First-principles data

crystal; symmetry; system; functional; remark; result
BaGdO₃; Imma; -; DFT (r2SCAN); "has imaginary modes; may be too low, without LO-TO splitting"; highest phonon frequency 568 cm-1
CaZnSi₃O₈; P-1; -; r2SCAN shifted to the HSE06 gap; -; "refractive index at long wavelengths 1.59; electronic permittivity 2.53; refractive index at 589 nm 1.60; birefringence at long wavelengths 0.024; birefringence at 589 nm 0.025; Abbe number 71"
Na₃Y₃PdO₈; R-3m; -; DFT (r2SCAN); -; "electron density of states mass 2.3 m_e; effective density of conduction states at 300 K 8.6e+19 per cm³; distance to the next conduction band 0.60 eV; hole mass 3.1 m_e; hole density of states mass 8.2 m_e; effective density of valence states at 300 K 5.9e+20 per cm³"
TiZn₂Ge; P4/mmm; -; anisotropic Eliashberg theory in r2SCAN; -; superconducting temperature by anisotropic Eliashberg theory in r2SCAN, with any correction for spin-orbit coupling 0.0 K
Mn₅Co₆Si; Immm; -; PBEsol+DMFT; -; "largest lasting moment of a d shell in the paramagnet 3.229 μB; largest instantaneous moment of a d shell 3.458 μB"
C₄H₃Br₃N₂; P-1; -; DFT (r2SCAN); -; r2SCAN gap without the coupling 3.54 eV
CaMgIn; P4/nmm; (001) surface plane, t_film = 16.4 Å; mBEEF; doubtful; density of states within about 0.2 eV of the Fermi level 0.559 states/eV per atom
HfZr₂MoC₄; R3m; (11-20) surface plane, t_film = 6.5 Å; N12; doubtful: it includes the strain energy of another functional's geometry; surface energy 3.12 J/m2